First-principles data

DFT-r2SCAN run on MgP4 [P21/c] finished: highest LO frequency of the IR-active modes = 473 cm⁻¹
r2SCAN+rVV10 run on Ba2YMnTe5 [Cmc21] finished: minimum manganese–tellurium bond distance d_min = 2.62 Å, minimum yttrium–tellurium bond distance d_min = 2.99 Å, minimum barium–tellurium bond distance d_min = 3.44 Å
DFT-r2SCAN run on Mg2SbO2(AsO4) [Cmcm] finished: electron mass parallel to the c-axis = 0.45 m₀, electron mass parallel to the a-axis = 1.1 m₀, electron m* (∥ b) = 19 m₀
DFT-r2SCAN run on Ti2Pt2In [P42/mnm] finished: ρλ along the worst axis = 28.5 ×10⁻¹⁶ Ω m²